[r²SCAN] Ca₈In₂Bi (space group C2/m, monoclinic): mean Bader charge on calcium atoms = 1.17 e, mean Bader charge on indium atoms = -3.21 e, mean Bader charge on bismuth atoms = -2.64 e
[r²SCAN] ZnAl (space group R-3m): mean Bader charge on zinc atoms = -0.19 e, mean Bader charge on aluminum atoms = 0.19 e